DFT results

MoTiB2O8 [#119] by HSE06, on the structure from r²SCAN → optical dielectric constant ε∞ calculated with HSE06 6.07